First-principles data

Formula; Symmetry; Functional; Result
tetragonal LiCm₅S₈; I4̄; r2SCAN; "nearest neighbours (Li–S) 2.77 Å; nearest neighbours (Cm–S) 2.79 Å"
tetragonal ordered Sr₄Sb₀.₅As₂.₅; I4̄; r2SCAN+rVV10; "nearest neighbours (Sr–As) 3.12 Å; nearest neighbours (Sr–Sb) 3.26 Å"
X2-scandium oxyorthosilicate; -; r2SCAN; "nearest neighbours (Si–O) 1.62 Å; nearest neighbours (Sc–O) 2.00 Å"
monoclinic MnNi₄Rh; C2/m; r2SCAN; "nearest neighbours (Ni–Ni) 2.46 Å; nearest neighbours (Mn–Ni) 2.52 Å; nearest neighbours (Ni–Rh) 2.53 Å"
tetragonal Pt₇Ga₂Sn; I4/mmm; r2SCAN; "nearest neighbours (Pt–Ga) 2.51 Å; nearest neighbours (Pt–Pt) 2.83 Å; nearest neighbours (Pt–Sn) 2.83 Å"
Sn4SbAsTe2; P2/m; r2SCAN+rVV10; "nearest neighbours (Sn–As) 2.92 Å; nearest neighbours (Sn–Sb) 3.00 Å; nearest neighbours (Sn–Te) 3.10 Å"
cubic Sc₂Pd₆B; Fm3̄m; r2SCAN; "nearest neighbours (Pd–B) 2.09 Å; nearest neighbours (Sc–Pd) 2.88 Å"
orthorhombic MnRhPd₁₄; Amm2; r2SCAN; "nearest neighbours (Mn–Pd) 2.73 Å; nearest neighbours (Rh–Pd) 2.73 Å; nearest neighbours (Pd–Pd) 2.74 Å"
monoclinic NiC₄O₄·6H₂O; P2₁/c; r2SCAN+U+rVV10; "nearest neighbours (H–O) 0.98 Å; nearest neighbours (C–C) 1.21 Å; nearest neighbours (C–O) 1.25 Å; nearest neighbours (Ni–O) 2.06 Å"
AgNbTe2; Cm; r2SCAN+rVV10; "nearest neighbours (Ag–Te) 2.70 Å; nearest neighbours (Nb–Te) 2.75 Å"
hexagonal SrNiPt; P6̄m2; r2SCAN; "nearest neighbours (Ni–Pt) 2.39 Å; nearest neighbours (Sr–Ni) 3.24 Å"
monoclinic Cs₂HgIBr₃; P2₁/m; r2SCAN+rVV10; "nearest neighbours (Hg–Br) 2.64 Å; nearest neighbours (Hg–I) 2.74 Å; nearest neighbours (Cs–Br) 3.59 Å"